r2SCAN gives Sc3Ni4Ge4 [Immm] a states at the Fermi level per eV per atom of its element (Sc 3d) of 0.58, a states at the Fermi level per eV per atom of its element (Ni 3d) of 0.47, a states at the Fermi level per eV per atom of its element (Ge 4s) of 0.015 and a states at the Fermi level per eV per atom of its element (Ge 4p) of 0.26.
r2SCAN gives Pd7BiTe2 [I4/mmm] (remark: metallic, and in good metals electrons carry most of the heat) a bulk over shear modulus of 6.44, a longitudinal sound speed of 3.73 km/s, a transverse sound speed of 1.34 km/s, a mean sound speed of 1.52 km/s, a Debye temperature of 170 K and a minimum lattice thermal conductivity of 0.50 W/(m K).
vdW-DF2 gives calcite-type cadmium carbonate an isotropic shear modulus of 32.0 GPa, an isotropic Young's modulus of 85.6 GPa, an isotropic Poisson's ratio of 0.337, an elastic constant C11 of 162 GPa, an elastic constant C12 of 80.1 GPa and an elastic constant C13 of 64.9 GPa.
r2SCAN gives EuB8O11(OH)4 [P21] a magnetic moment of 0.25 μB per atom.